Calculated properties

formula & symmetry & method & E_hull [meV/atom] & cohesive energy per atom [eV/atom] & theoretical density [g/cm3] \\
\hline
KZnSeF & P63mc & r²SCAN & 1 & 3.32 & 3.78 \\